[HSE03+SOC] Zr4Ta2Si3C2 [C2]: calculated Eg = 0.0 eV